Computed values

r2SCAN+rVV10 run on amorphous GeO₂/Al₂O₃-doped SiO₂ (10.9 mol% GeO₂ and 9.3 mol% Al₂O₃) (remark: a learned potential made the glass; the cells have voids) finished: harmonic heat capacity at 100 K = 0.257 kJ/(kg K), harmonic heat capacity at 150 K = 0.401 kJ/(kg K), harmonic heat capacity at 200 K = 0.521 kJ/(kg K), harmonic heat capacity at 250 K = 0.621 kJ/(kg K), harmonic heat capacity at 300 K = 0.705 kJ/(kg K), harmonic heat capacity at 400 K = 0.832 kJ/(kg K)
r2SCAN+rVV10 run on amorphous Zr₀.₅₁Si₀.₃₅Hf₀.₁₄O₂ (remark: a learned potential made the glass) finished: harmonic heat capacity at 500 K = 0.564 kJ/(kg K), harmonic heat capacity at 600 K = 0.589 kJ/(kg K)
r2SCAN+rVV10 run on amorphous Ga₂O₃-doped SiO₂ (24.2 mol% Ga₂O₃) (remark: a learned potential made the glass; the cells have voids) finished: harmonic heat capacity at 500 K = 0.779 kJ/(kg K), harmonic heat capacity at 600 K = 0.823 kJ/(kg K)
r2SCAN+rVV10 run on amorphous Si₀.₂₃C₀.₅₉N₀.₁₈ (density 2.581 g/cm³) (remark: a learned potential made the glass) finished: harmonic heat capacity at 100 K = 0.149 kJ/(kg K), harmonic heat capacity at 150 K = 0.306 kJ/(kg K), harmonic heat capacity at 200 K = 0.464 kJ/(kg K), harmonic heat capacity at 250 K = 0.610 kJ/(kg K), harmonic heat capacity at 300 K = 0.739 kJ/(kg K), harmonic heat capacity at 400 K = 0.945 kJ/(kg K)
r2SCAN+rVV10 run on amorphous HfO₂-La₂O₃-ZrO₂ (24.2 mol% La₂O₃ and 18.6 mol% ZrO₂, balance HfO₂) (remark: a learned potential made the glass) finished: harmonic heat capacity at 100 K = 0.141 kJ/(kg K), harmonic heat capacity at 150 K = 0.205 kJ/(kg K), harmonic heat capacity at 200 K = 0.252 kJ/(kg K), harmonic heat capacity at 250 K = 0.286 kJ/(kg K), harmonic heat capacity at 300 K = 0.310 kJ/(kg K), harmonic heat capacity at 400 K = 0.340 kJ/(kg K)
r2SCAN+rVV10 run on amorphous Al₂O₃-La₂O₃-SiO₂ (26.6 mol% La₂O₃ and 16.5 mol% SiO₂, balance Al₂O₃) (remark: a learned potential made the glass) finished: harmonic heat capacity at 500 K = 0.642 kJ/(kg K), harmonic heat capacity at 600 K = 0.672 kJ/(kg K)
r2SCAN+rVV10 run on amorphous Si₀.₇₃Al₀.₂₇OxNy (N/(N+O) = 0.73) (remark: a learned potential made the glass) finished: harmonic heat capacity at 100 K = 0.180 kJ/(kg K), harmonic heat capacity at 150 K = 0.337 kJ/(kg K), harmonic heat capacity at 200 K = 0.482 kJ/(kg K), harmonic heat capacity at 250 K = 0.607 kJ/(kg K), harmonic heat capacity at 300 K = 0.712 kJ/(kg K), harmonic heat capacity at 400 K = 0.868 kJ/(kg K)
r2SCAN+rVV10 run on amorphous Si₀.₅₇H₀.₄₃ (density 1.873 g/cm³) (remark: a learned potential made the glass) finished: harmonic heat capacity at 500 K = 1.14 kJ/(kg K), harmonic heat capacity at 600 K = 1.21 kJ/(kg K)
r²SCAN run on amorphous Fe₇₃Si₁₄Zr₁₃ (remark: a learned potential made the glass) finished: harmonic heat capacity at 100 K = 0.235 kJ/(kg K), harmonic heat capacity at 150 K = 0.319 kJ/(kg K), harmonic heat capacity at 200 K = 0.363 kJ/(kg K), harmonic heat capacity at 250 K = 0.388 kJ/(kg K), harmonic heat capacity at 300 K = 0.403 kJ/(kg K), harmonic heat capacity at 400 K = 0.419 kJ/(kg K)
r2SCAN+rVV10 run on amorphous Sn₀.₅₂Zn₀.₄₈O₁.₅₂ (remark: a learned potential made the glass) finished: harmonic heat capacity at 100 K = 0.185 kJ/(kg K), harmonic heat capacity at 150 K = 0.269 kJ/(kg K), harmonic heat capacity at 200 K = 0.333 kJ/(kg K), harmonic heat capacity at 250 K = 0.380 kJ/(kg K), harmonic heat capacity at 300 K = 0.415 kJ/(kg K), harmonic heat capacity at 400 K = 0.458 kJ/(kg K)
r2SCAN+rVV10 run on amorphous Si₀.₉Mg₀.₁O₁.₉ (remark: a learned potential made the glass) finished: harmonic heat capacity at 100 K = 0.265 kJ/(kg K), harmonic heat capacity at 150 K = 0.419 kJ/(kg K), harmonic heat capacity at 200 K = 0.548 kJ/(kg K), harmonic heat capacity at 250 K = 0.656 kJ/(kg K), harmonic heat capacity at 300 K = 0.747 kJ/(kg K), harmonic heat capacity at 400 K = 0.885 kJ/(kg K)
r2SCAN+rVV10 run on amorphous Ge₈S₅₅Sb₁₉Te₁₈ (remark: a learned potential made the glass) finished: harmonic heat capacity at 100 K = 0.223 kJ/(kg K), harmonic heat capacity at 150 K = 0.274 kJ/(kg K), harmonic heat capacity at 200 K = 0.303 kJ/(kg K), harmonic heat capacity at 250 K = 0.320 kJ/(kg K), harmonic heat capacity at 300 K = 0.331 kJ/(kg K), harmonic heat capacity at 400 K = 0.342 kJ/(kg K)
r2SCAN+rVV10 run on amorphous C72B28 at 2.901 g/cm³ (remark: a learned potential made the glass) finished: harmonic heat capacity at 500 K = 1.37 kJ/(kg K), harmonic heat capacity at 600 K = 1.54 kJ/(kg K)
r2SCAN+rVV10 run on amorphous As₁₁Se₈₉ (remark: a learned potential made the glass) finished: harmonic heat capacity at 500 K = 0.312 kJ/(kg K), harmonic heat capacity at 600 K = 0.314 kJ/(kg K)
r2SCAN+rVV10 run on amorphous HfO₂-Bi₂O₃-SiO₂ (20.9 mol% SiO₂ and 16.3 mol% Bi₂O₃, balance HfO₂) (remark: a learned potential made the glass) finished: harmonic heat capacity at 500 K = 0.332 kJ/(kg K), harmonic heat capacity at 600 K = 0.344 kJ/(kg K)
r2SCAN+rVV10 run on amorphous Ag₅Ge₉S₂₀Te₆₆ (remark: a learned potential made the glass) finished: harmonic heat capacity at 100 K = 0.186 kJ/(kg K), harmonic heat capacity at 150 K = 0.210 kJ/(kg K), harmonic heat capacity at 200 K = 0.223 kJ/(kg K), harmonic heat capacity at 250 K = 0.229 kJ/(kg K), harmonic heat capacity at 300 K = 0.233 kJ/(kg K), harmonic heat capacity at 400 K = 0.237 kJ/(kg K)
r2SCAN+rVV10 run on amorphous Ti61Bi39 oxide (remark: a learned potential made the glass) finished: harmonic heat capacity at 500 K = 0.451 kJ/(kg K), harmonic heat capacity at 600 K = 0.465 kJ/(kg K)
r2SCAN+rVV10 run on amorphous Si93Ti7 oxide (remark: a learned potential made the glass; the cells have voids) finished: harmonic heat capacity at 500 K = 0.954 kJ/(kg K), harmonic heat capacity at 600 K = 1.02 kJ/(kg K)
r2SCAN+rVV10 run on amorphous Sb50Ga12Te38 (remark: a learned potential made the glass) finished: harmonic heat capacity at 100 K = 0.173 kJ/(kg K), harmonic heat capacity at 150 K = 0.192 kJ/(kg K), harmonic heat capacity at 200 K = 0.200 kJ/(kg K), harmonic heat capacity at 250 K = 0.204 kJ/(kg K), harmonic heat capacity at 300 K = 0.207 kJ/(kg K), harmonic heat capacity at 400 K = 0.209 kJ/(kg K)
r2SCAN+rVV10 run on amorphous Ge₃₂S₅Se₁₃Te₅₀ (remark: a learned potential made the glass) finished: harmonic heat capacity at 500 K = 0.248 kJ/(kg K), harmonic heat capacity at 600 K = 0.249 kJ/(kg K)
r2SCAN+rVV10 run on amorphous C88H12 at 3.036 g/cm³ (remark: a learned potential made the glass; the glass is under strong stress) finished: harmonic heat capacity at 500 K = 1.25 kJ/(kg K), harmonic heat capacity at 600 K = 1.46 kJ/(kg K)
r2SCAN+rVV10 run on amorphous S₂₆Sb₂₃Se₅₁ (remark: a learned potential made the glass) finished: harmonic heat capacity at 500 K = 0.318 kJ/(kg K), harmonic heat capacity at 600 K = 0.321 kJ/(kg K)
r2SCAN+rVV10 run on amorphous C29N25H23Si23 at 2.001 g/cm³ (remark: a learned potential made the glass) finished: harmonic heat capacity at 100 K = 0.238 kJ/(kg K), harmonic heat capacity at 150 K = 0.415 kJ/(kg K), harmonic heat capacity at 200 K = 0.581 kJ/(kg K), harmonic heat capacity at 250 K = 0.731 kJ/(kg K), harmonic heat capacity at 300 K = 0.862 kJ/(kg K), harmonic heat capacity at 400 K = 1.07 kJ/(kg K)
r2SCAN+rVV10 run on amorphous Ge₃₄Sb₁₅Te₅₁ (remark: a learned potential made the glass) finished: harmonic heat capacity at 100 K = 0.185 kJ/(kg K), harmonic heat capacity at 150 K = 0.207 kJ/(kg K), harmonic heat capacity at 200 K = 0.217 kJ/(kg K), harmonic heat capacity at 250 K = 0.222 kJ/(kg K), harmonic heat capacity at 300 K = 0.224 kJ/(kg K), harmonic heat capacity at 400 K = 0.227 kJ/(kg K)
r²SCAN run on amorphous B₁₂Fe₈₀Ge₈ (remark: a learned potential made the glass) finished: harmonic heat capacity at 100 K = 0.234 kJ/(kg K), harmonic heat capacity at 150 K = 0.325 kJ/(kg K), harmonic heat capacity at 200 K = 0.376 kJ/(kg K), harmonic heat capacity at 250 K = 0.406 kJ/(kg K), harmonic heat capacity at 300 K = 0.426 kJ/(kg K), harmonic heat capacity at 400 K = 0.448 kJ/(kg K)
r²SCAN run on amorphous B₁₂Fe₇₇Zr₁₁ (remark: a learned potential made the glass) finished: harmonic heat capacity at 100 K = 0.232 kJ/(kg K), harmonic heat capacity at 150 K = 0.317 kJ/(kg K), harmonic heat capacity at 200 K = 0.365 kJ/(kg K), harmonic heat capacity at 250 K = 0.392 kJ/(kg K), harmonic heat capacity at 300 K = 0.410 kJ/(kg K), harmonic heat capacity at 400 K = 0.430 kJ/(kg K)
r2SCAN+rVV10 run on amorphous Ge₁₉S₃₇Si₃₀Te₁₄ (remark: a learned potential made the glass) finished: harmonic heat capacity at 100 K = 0.243 kJ/(kg K), harmonic heat capacity at 150 K = 0.316 kJ/(kg K), harmonic heat capacity at 200 K = 0.364 kJ/(kg K), harmonic heat capacity at 250 K = 0.395 kJ/(kg K), harmonic heat capacity at 300 K = 0.416 kJ/(kg K), harmonic heat capacity at 400 K = 0.441 kJ/(kg K)
r2SCAN+rVV10 run on amorphous Ti₀.₅Zr₀.₃₆Si₀.₁₄O₂ (remark: a learned potential made the glass) finished: harmonic heat capacity at 100 K = 0.212 kJ/(kg K), harmonic heat capacity at 150 K = 0.341 kJ/(kg K), harmonic heat capacity at 200 K = 0.443 kJ/(kg K), harmonic heat capacity at 250 K = 0.521 kJ/(kg K), harmonic heat capacity at 300 K = 0.579 kJ/(kg K), harmonic heat capacity at 400 K = 0.657 kJ/(kg K)
r2SCAN+rVV10 run on amorphous Ta₀.₇₇Si₀.₂₃O₂.₃₈₅ (remark: a learned potential made the glass) finished: harmonic heat capacity at 100 K = 0.138 kJ/(kg K), harmonic heat capacity at 150 K = 0.203 kJ/(kg K), harmonic heat capacity at 200 K = 0.254 kJ/(kg K), harmonic heat capacity at 250 K = 0.293 kJ/(kg K), harmonic heat capacity at 300 K = 0.324 kJ/(kg K), harmonic heat capacity at 400 K = 0.367 kJ/(kg K)
r2SCAN+rVV10 run on amorphous As₁₁Ge₄₆S₁₂Se₃₁ (remark: a learned potential made the glass) finished: harmonic heat capacity at 500 K = 0.348 kJ/(kg K), harmonic heat capacity at 600 K = 0.351 kJ/(kg K)
r²SCAN run on amorphous B₂₆Fe₅₈Ta₁₆ (remark: a learned potential made the glass) finished: harmonic heat capacity at 500 K = 0.363 kJ/(kg K), harmonic heat capacity at 600 K = 0.371 kJ/(kg K)
r2SCAN+rVV10 run on amorphous Si₀.₈₇Zr₀.₁₃OxNy (N/(N+O) = 0.57) (remark: a learned potential made the glass) finished: harmonic heat capacity at 500 K = 0.844 kJ/(kg K), harmonic heat capacity at 600 K = 0.901 kJ/(kg K)